Computed values

crystal  space group  system  functional  remark  cleavage energy [J/m2]
tetradymite-type Sb2SeTe2  -  2D slab, 1 layer  PET-OMAD-S+D3(BJ) (machine-learned potential)  -  0.7
monoclinic MoWS2Se2  #8  2D slab, 2 layers  PBE+D3(BJ)  -  0.6
TiSnSSe3  Pm  sheet, 1 layer  PBE+D3(BJ)  -  0.4
4H-tin disulfide  -  2D slab, 2 layers  MACE-MPA-0+D3(BJ) (machine-learned potential)  -  0.4
orthorhombic silver nitrite  #44  2D slab, 5 layers  PBE+D3(BJ)  -  0.3
BiSb3Se3Te3  Cm  sheet, 1 layer  PBE+D3(BJ)  -  0.4
monoclinic Bi3SbTe6  #8  2D slab, 1 layer  rev-vdW-DF2  -  0.3
orthorhombic aluminum oxyfluoride  #59  2D slab, 3 layers  PET-OMat-S+D3(BJ) (machine-learned potential)  -  0.4
orthorhombic chromium sulfide bromide  #59  2D slab, 2 layers  DFT-LDA  -  0.2
monoclinic WTaS4  #8  2D slab, 3 layers  r2SCAN+rVV10  -  0.4
rhombohedral SnSb2Te4  #166  2D slab, 1 layer  rVV10  -  0.4
rhombohedral PbSiCS  #160  2D slab, 1 layer  revPBE+D3(BJ)+SOC  -  0.4
orthorhombic germanium monosulfide  -  2D slab, 2 layers  rev-vdW-DF2  -  0.5
rhombohedral BiSbSe2Te  #160  2D slab, 1 layer  PET-OMat-S+D3(BJ) (machine-learned potential)  -  0.4
BiSb5Se3Te6  Cm  sheet, 1 layer  PET-OMAD-S+D3(BJ) (machine-learned potential)  -  0.7
orthorhombic iron oxychloride  #59  2D slab, 3 layers  optB88-vdW  not the ground state  0.3
hexagonal SnSSe  #186  2D slab, 1 layer  DFT-LDA  -  0.2
monoclinic GaAlIn2Se2Te2  #6  2D slab, 2 layers  PET-OMat-S+D3(BJ) (machine-learned potential)  -  0.3
monoclinic SnZrS4  #10  2D slab, 3 layers  r2SCAN+D3(BJ)  -  0.3
InGaTe2  P63mc  sheet, 3 layers  r2SCAN+D3(BJ)  -  0.2
InSb2S4Cl  C2/m  sheet, 2 layers  r2SCAN+D3(BJ)  -  0.5
rhombohedral Ga2TeSe  #160  2D slab, 1 layer  PET-OMat-S+D3(BJ) (machine-learned potential)  -  0.3
rhombohedral GaInSSe  #160  2D slab, 1 layer  PBE+D3(BJ)  -  0.3
hexagonal boron arsenide  #194  2D slab, 3 layers  rev-vdW-DF2  doubtful: differences from other cells or methods may come from unequal k-meshes, smearings or other settings  0.3
trigonal Hf3S3Te2Se  #157  2D slab, 1 layer  PBE+D3(BJ)  -  0.4
rhombohedral ZnGe2SiTe2  #160  2D slab, 2 layers  PBE+D3(BJ)  -  0.7
CdCl2-type cobalt chloride  -  2D slab, 5 layers  rVV10  -  0.3
Hg3AsSe4I  P63mc  sheet, 2 layers  PBE+D3(BJ)  -  0.4
2H-niobium disulfide  -  2D slab, 1 layer  rev-vdW-DF2  -  0.5
monoclinic VWS4  #12  2D slab, 1 layer  PBE+D3(BJ)  -  0.6
2H-WSSe  P63mc  sheet, 2 layers  r2SCAN+rVV10  -  0.4
Hf2SSe3  P-3m1  sheet, 2 layers  PBE+D3(BJ)  -  0.4